{"formula": "Al5Ni4Pt", "sg": "P4/m", "xc": "rMS-RPBEl", "remark": "doubtful: it includes the strain energy of another functional's geometry", "E_f [eV/atom]": -0.8}
{"formula": "ZnCd4Se5", "sg": "R3m", "case": "interstitial Cd", "xc": "DFT-HSE06", "remark": "further charges may be stable", "(+/2+) level relative to the valence band maximum [eV]": 1.51, "(+/2+) level's depth below the conduction band minimum [eV]": 0.06, "(0/+) level relative to the valence band maximum [eV]": 1.55, "(0/+) level's depth below the conduction band minimum [eV]": 0.02}
{"formula": "Zn6CuRh", "sg": "Pmm2", "xc": "DFT-r2SCAN", "electric field gradient Vzz at Rh [×10²¹ V/m²]": -1.60, "asymmetry parameter η of the Rh EFG tensor": 0.93, "electric field gradient Vzz at Cu [×10²¹ V/m²]": 1.22, "asymmetry parameter η of the Cu EFG tensor": 0.79, "magnitude of e²qQ/h at the Cu site [MHz]": 6.49, "highest Cu NQR frequency [MHz]": 3.56}
{"formula": "Fe2SrP2", "sg": "I4/mmm", "xc": "DFT-r2SCAN", "unscreened plasma frequency [eV]": 1.20, "rms band velocity at the Fermi level [×10⁵ m/s]": 2.57, "figure of merit ρ0λ [×10⁻¹⁶ Ω m²]": 101, "minimum unscreened plasma frequency [eV]": 1.09, "maximum Drude plasma frequency [eV]": 1.39, "best-axis ρλ [×10⁻¹⁶ Ω m²]": 99.0}
{"formula": "Mg2Cu7Ca3", "sg": "R-3m", "xc": "DFT (LDA)", "electronic DOS in a window of about ±0.4 eV centered on the Fermi energy [states/eV per atom]": 0.508}
{"formula": "h-BN", "sg": "P63/mmc", "case": "B on N's site next to interstitial H", "xc": "PBE0", "(0/+) level relative to the valence band maximum [eV]": 1.29, "(-/0) level relative to the valence band maximum [eV]": 3.17}
{"formula": "RuAgPtNiAl4", "sg": "Pmmm", "xc": "PET-OMat-S (machine-learned potential)", "arithmetic mean of the Voigt and Reuss shear moduli [GPa]": 65.53, "VRH Young's modulus [GPa]": 172.8, "ν_VRH": 0.319, "polycrystalline P-wave velocity [km s⁻¹]": 5.401, "polycrystalline shear wave velocity [km s⁻¹]": 2.786, "Debye temperature (elastic) [K]": 385.1}
{"formula": "BiSbSe4", "sg": "P-1", "xc": "r²SCAN+rVV10", "density ρ [g/cm3]": 6.48, "E_hull (compound itself excluded from the hull) [meV/atom]": 9, "energy of cohesion [eV/atom]": 2.99}
{"formula": "La4N2Se3", "sg": "Pnma", "xc": "r²SCAN+rVV10 shifted to the HSE06 gap", "computed excess of the optical onset over the energy gap [eV]": 0.42, "optical absorption edge at 10 μm⁻¹ (direct transitions only) [eV]": 3.17, "direct optical absorption coefficient α at λ = 589 nm [per μm]": 0.00, "limiting efficiency of a 0.5-micrometre-thick solar cell based on the direct absorption spectrum [%]": 7.1}
{"formula": "Hf2Zr4C3P3", "sg": "C2/c", "xc": "DFT-r2SCAN", "electric field gradient Vzz at Hf [×10²¹ V/m²]": -4.12, "asymmetry parameter η of the Hf EFG tensor": 0.26, "magnitude of e²qQ/h at the Hf site [MHz]": 335, "highest Hf NQR frequency [MHz]": 71.4}
{"formula": "ScYO2Se", "sg": "P2_1/m", "case": "Se-on-O antisite defect, Wyck. 2e, frac. coords 0.97 0.25 0.1, defect's lowest-energy growth limit", "xc": "r²SCAN with HSE06 band edges", "E_f(q = +4, EF = E_VBM) [eV]": 0.07, "E_f(q = +3, EF = E_VBM) [eV]": 0.29, "E_f(q = +1, EF = E_VBM) [eV]": 1.63, "E_f(q = 0, EF = E_VBM) [eV]": 2.49}
{"formula": "FrBaTaS4", "sg": "P21/m", "xc": "r²SCAN+rVV10", "energy spacing of the two uppermost valence bands [eV]": 0.06}
{"formula": "Al4InP4Sb", "sg": "R3m", "xc": "SCAN", "remark": "doubtful: it includes the strain energy of another functional's geometry", "E_f [eV/atom]": -0.5}
{"formula": "Zn9Cu2Mg", "sg": "P6/mmm", "xc": "DFT-r2SCAN", "unscreened plasma frequency [eV]": 7.68, "rms band velocity at the Fermi level [×10⁵ m/s]": 11.8, "figure of merit ρ0λ [×10⁻¹⁶ Ω m²]": 10.3, "minimum unscreened plasma frequency [eV]": 7.61, "maximum Drude plasma frequency [eV]": 7.71, "best-axis ρλ [×10⁻¹⁶ Ω m²]": 9.96}
{"formula": "PtPd2Fe2", "sg": "Immm", "xc": "DFT-r2SCAN", "electric field gradient Vzz at Fe [×10²¹ V/m²]": -2.02, "asymmetry parameter η of the Fe EFG tensor": 0.21, "electric field gradient Vzz at Pd [×10²¹ V/m²]": 4.32, "magnitude of e²qQ/h at the Pd site [MHz]": 69.0, "highest Pd NQR frequency [MHz]": 20.7}
{"formula": "GaAlFeTa6", "sg": "P-6", "xc": "AM05", "electronic DOS in a window of about ±0.2 eV centered on the Fermi energy [states/eV per atom]": 0.595}
{"formula": "Np2Tl3NaS6", "sg": "C2/m", "xc": "r²SCAN+rVV10", "first-neighbor distance r(Np–S) [Å]": 2.54, "first-neighbor distance r(Na–S) [Å]": 2.86, "first-neighbor distance r(Tl–S) [Å]": 3.15}
{"formula": "LiSr2AlC4N8", "sg": "C2/c", "xc": "DFT-HSE06", "ion-clamped dielectric constant": 3.01, "refractive index n": 1.74, "birefringence": 0.449, "reflectivity below the band gap": 0.072, "αe [Å³ per formula unit]": 21.7}
{"formula": "W2CrTaC3", "sg": "R3m", "case": "6 GPa", "xc": "PET-MAD-S 1.6 (machine-learned potential)", "average volume per atom [Å^3/atom]": 11}
{"formula": "La6As2Te3Se", "sg": "C2/m", "xc": "r²SCAN+rVV10", "occupied Se 4p band centre relative to EF [eV]": -4.45}
{"formula": "MoLi2OF5", "sg": "Cm", "xc": "DFT-r2SCAN", "E_f [eV/atom]": -2.9}
{"formula": "Zr3Y4O12", "sg": "P-1", "case": "Zr monovacancy, Wyckoff position 2i (0.15, 0.6, 0.33), at the chemical potential limit that most favours the defect", "xc": "r²SCAN with HSE06 band edges", "E_f(q = +4, EF = E_VBM) [eV]": 1.95, "E_f(q = +3, EF = E_VBM) [eV]": 2.55, "E_f(q = +1, EF = E_VBM) [eV]": 4.53, "E_f(q = 0, EF = E_VBM) [eV]": 6.06, "E_f(q = -1, EF = E_VBM) [eV]": 8.05, "E_f(q = -3, EF = E_VBM) [eV]": 12.14}
{"formula": "Eu2Ni12P7", "sg": "P-6", "xc": "DFT-r2SCAN", "magnetization [T]": 0.002, "electron spin polarisation at εF [%]": -5}
{"formula": "GaZn3Ti2", "sg": "Pmm2", "xc": "DFT-r2SCAN", "Fermi-level DOS projected onto Ti 3d orbitals (per eV per Ti atom)": 1.34, "Fermi-level DOS projected onto Zn 3d orbitals (per eV per Zn atom)": 0.016, "Fermi-level DOS projected onto Ga 4s orbitals (per eV per Ga atom)": 0.005, "Fermi-level DOS projected onto Ga 4p orbitals (per eV per Ga atom)": 0.10}
{"formula": "Cu2NaF6", "sg": "C2/m", "xc": "DFT-r2SCAN", "local magnetic moment on Cu [μ_B]": 1.03}
{"formula": "Ca3AsP2(10-11) surface", "sg": "P-62m", "xc": "DFT-r2SCAN", "surface formation energy [J/m^2]": 0.9}
{"formula": "BaSI", "sg": "C2/m", "xc": "r²SCAN+rVV10", "energy above hull (E_hull) [meV/atom]": 47, "energy of cohesion [eV/atom]": 4.12, "density ρ [g/cm3]": 4.59, "heat of formation with spin-orbit effects included [eV/atom]": -1.859}
{"formula": "SnGa2Ni9", "sg": "P4/mmm", "case": "119Sn Mössbauer spectrum", "xc": "DFT-r2SCAN", "δ(Sn) relative to CaSnO3 or SnO2 [mm/s]": 1.41, "QS(Sn) [mm/s]": -0.17, "electric field gradient Vzz at Sn [×10²¹ V/m²]": 2.07, "asymmetry parameter η of the Sn EFG tensor": 0.00}
{"formula": "Al7Rh2Mg3", "sg": "C2/c", "xc": "DFT-r2SCAN", "mean Bader charge on magnesium atoms [e]": 1.56, "mean Bader charge on rhodium atoms [e]": -4.36, "mean Bader charge on aluminum atoms [e]": 0.58}
{"formula": "Ca3Cu2Zn2P4", "sg": "P-3m1", "xc": "DFT-r2SCAN", "1D u_rms(Ca) at 0 K [Å]": 0.050, "1D u_rms(Cu) at 0 K [Å]": 0.045, "1D u_rms(Zn) at 0 K [Å]": 0.047, "1D u_rms(P) at 0 K [Å]": 0.049}
{"formula": "MoSe2", "sg": "C2/m", "case": "at 2 GPa", "expt.": "MoSe2 (2H, P63/mmc) at ambient pressure: band gap 1.09 eV (bulk)", "xc": "optPBE-vdW", "computed E_gap [eV]": 0.0}
{"formula": "Gd2GeMoO8", "sg": "I-4", "xc": "DFT-r2SCAN", "average Bader volume per Gd atom [Å3]": 13.7, "average Bader volume per Ge atom [Å3]": 7.3, "average Bader volume per Mo atom [Å3]": 9.4, "average Bader volume per O atom [Å3]": 13.0}